Calculated properties

Cu2MgGeSe4 (I-42m, #121) | r2SCAN+rVV10 | volume of the conventional unit cell: 357.1 Å³ | number of atoms in the cell: 16 | volume per atom: 22.32 Å³
CoAs2 (P21/c) | SevenNet-l3i5 (machine-learned potential) | unit cell volume: 189.0 Å³ | number of atoms in the cell: 12
Ba2HfBiO6 (P-1, #2) | r²SCAN | cell volume V (10 atoms): 155.7 Å³
YCoF6 (R-3, #148) | MACE-MPA-0 (machine-learned potential) | unit cell volume (hexagonal axes): 408.4 Å³ | number of atoms in the cell: 24 | volume per atom: 17.02 Å³
Y2B3C (Imm2) | r²SCAN | volume of the conventional unit cell: 136.2 Å³ | number of formula units Z: 2
Cu2HgGeTe4 (Ama2, #40) | r²SCAN | unit cell volume (Z = 4): 927.0 Å³
Cd5S3Se2 (Cm, #8) | PET-OMAD-S (machine-learned potential) | unit cell volume (20 atoms): 520.6 Å³
TiMo7 (P4/mmm) | PET-OMat-S (machine-learned potential) | cell volume (Z = 1): 126.0 Å³
RuIr2O7 (P42/mnm) | r2SCAN+rVV10 | unit-cell volume (40 atoms): 436.0 Å³
Cr5S8 (C2/m, #12) | r²SCAN | unit cell volume (Z = 2): 451.4 Å³
Na2AuAs (Cmcm, #63) | PET-OMat-S (machine-learned potential) | volume of the conventional unit cell: 374.3 Å³ | number of formula units Z: 4
Sc7In (Fm-3m) | DFT-LDA | unit cell volume (Z = 4): 705.2 Å³ | volume per atom: 22.04 Å³
Hf5Se4 (I4/m, #87) | optB88-vdW | unit cell volume: 382.2 Å³ | number of atoms in the cell: 18 | volume per atom: 21.24 Å³
PbSi3C4 (P3m1) | GGA-PBE | unit-cell volume: 98.61 Å³ | number of formula units Z: 1
Ag2PtPd (P4/mmm, #123) | r2SCAN+rVV10 | unit cell volume (Z = 1): 63.64 Å³ | volume per atom: 15.91 Å³
LaMgCu2 (P63/mmc) | r²SCAN | unit-cell volume: 166.9 Å³ | number of formula units Z: 2 | volume per atom: 20.86 Å³
Sr2PtZn (Amm2, #38) | r²SCAN | unit cell volume (Z = 2): 228.5 Å³ | volume per atom: 28.56 Å³
ThZr2W3Re3 (P-3m1, #164) | r²SCAN | conventional cell volume (18 atoms): 337.9 Å³
SnGe2Te3 (Cm, #8) | r²SCAN | unit cell volume (Z = 2): 359.8 Å³
MoBr3 (Pmmn) | MACE-MPA-0 (a learned potential that was trained on PBE), at its own relaxed structure and not DFT's (remark: in space group P6_3/mcm) | conventional cell volume: 516.0 Å³ | number of atoms in the cell: 16 | volume per atom: 32.25 Å³
BaPbHgO2Cl2 (Cm, #8) | r²SCAN | cell volume (14 atoms): 330.7 Å³
Li2Cu (I4/mmm, #139) | SevenNet-l3i5 (machine-learned potential) | conventional cell volume: 95.75 Å³ | number of atoms in the cell: 6
CsVCl6 (F-43m, #216) | r²SCAN | unit cell volume: 1055 Å³ | number of atoms in the cell: 32
monoclinic gallium telluride (C2/m, #12) | r2SCAN+D3(BJ) | volume of the conventional unit cell (Z = 12): 729.4 Å³
Ca5MnP4 (Cm) | r²SCAN | unit-cell volume (20 atoms): 492.6 Å³ | volume per atom: 24.63 Å³
Ba3PtN (Pm-3m, #221) | optB88-vdW | unit cell volume (5 atoms): 157.8 Å³ | volume per atom: 31.56 Å³
LaZn3Si (I4mm) | r2SCAN+rVV10 | conventional cell volume (10 atoms): 185.4 Å³
PrPd2Ga2 (P4/nmm, #129) | r²SCAN | volume of the conventional unit cell: 192.2 Å³ | number of formula units Z: 2
CaBi2Se4 (R-3m) | HSE06+D3 | volume of the conventional unit cell (hexagonal axes, Z = 3): 561.8 Å³
GeCl3 (R-3) | rVV10 | cell volume (hexagonal axes): 707.5 Å³ | number of formula units Z: 6
SrNiAs2 (Cmcm, #63) | r²SCAN | cell volume V (Z = 4): 319.7 Å³ | volume per atom: 19.98 Å³
A-site-ordered perovskite LaMn3Cr4O12 | r²SCAN | unit-cell volume: 403.6 Å³ | number of atoms in the cell: 40